compound  symmetry  functional  remark  result
Pb3Y4F18  I-43m, #217  r2SCAN  -  total magnetic moment per formula unit 0.00 μB
monoclinic Cu2SiS3  Cc  r²SCAN+rVV10  -  net moment 0.00 μB per formula unit
B19 TiPt  -  BLYP  -  net moment per formula unit 0.00 μB
CdInGaGeN4  P1, #1  r2SCAN  -  net magnetic moment 0.00 μB/formula unit
Mg2Ni  Cmcm, #63  r2SCAN  the magnetic order is undecided  magnetic moment 0.25 μB per formula unit
L12 NbRu3  -  r2SCAN  -  net moment 0.00 μB/formula unit
ScMnB4  P6/mmm, #191  r2SCAN  -  net moment per formula unit 2.56 μB
Fe4IrNiSi2  P-4m2, #115  HSE06  -  total spin moment 11.28 μB/formula unit
ReCoB  Pnma, #62  r2SCAN  -  net moment 0.00 μB per formula unit
MnFeB2  Pmc21, #26  PBEsol  -  magnetic moment 3.10 μB per formula unit
Ca2CdO2Cl2  C2/m, #12  HSE06  -  magnetic moment per formula unit 0.00 μB
titania  P63/mmc, #194  r²SCAN+rVV10  -  magnetic moment 0.00 μB per formula unit
Ca3Al2Si3O12  Ia-3d, #230  r2SCAN  -  total magnetic moment 0.00 μB per formula unit
Zr2IrPd2Cd2  I4/mmm  r2SCAN  -  magnetic moment 0.00 μB/formula unit
Ca7Bi4Al4O7  C2/c  r2SCAN  -  total magnetic moment 0.00 μB/formula unit
CoZn3  P-6m2  r2SCAN  the magnetic order is undecided  magnetic moment 0.00 μB per formula unit